{"compound": "Ca4Ge3O10", "space_group": "Cmce", "method": "r2SCANh", "calculated Eg (direct) [eV]": 5.47, "density [g/cm³]": 4.511, "formation energy with respect to competing phases [meV atom⁻¹]": 154}
{"compound": "Mn4Co3Ni", "space_group": "I4/mmm", "method": "r2SCAN", "bare intraband plasma frequency ħω_p [eV]": 4.20, "lowest of the three principal unscreened plasma energies [eV]": 4.08, "lowest-energy plasmon [eV]": 7.86, "opaque-surface solar absorptance α_sol [%]": 45, "T_vis of a 10 nm film [%]": 22, "hyperbolic spectral bandwidth Δ(ħω) [eV]": 0.00}
{"compound": "Ag2SiF8", "space_group": "C2/m", "method": "r2SCAN and HSE06", "ν of the strongest IR band [cm⁻¹]": 624, "intensity of the strongest IR band [km/mol]": 1190, "ΣI_IR [km/mol]": 4027, "highest polar LO phonon frequency [cm⁻¹]": 828}
{"compound": "CuCdAlTe3", "space_group": "Cm", "method": "r2SCAN", "lowest zone-centre optic mode frequency (negative when imaginary) [cm⁻¹]": 42.04}
{"compound": "HfV2Si6", "space_group": "C222", "method": "HSE06", "E_form [eV per atom]": -0.47}
{"compound": "CrP4 (chromium tetraphosphide)", "space_group": "C2/c", "system": "(001) face, terminated by 2 P over Cr", "method": "r2SCAN", "mean in-plane tensile surface stress [N/m]": 0.3}
{"compound": "C4H12Br4FeP", "space_group": "F-43m", "system": "at 2 GPa", "method": "GW (G0W0 from r2SCAN)", "calculated energy gap [eV]": 4.06}
{"compound": "Sr2Au5Ga4", "space_group": "Fmmm", "method": "r2SCAN", "ρ × λ (worst axis) [×10⁻¹⁶ Ω m²]": 24.6}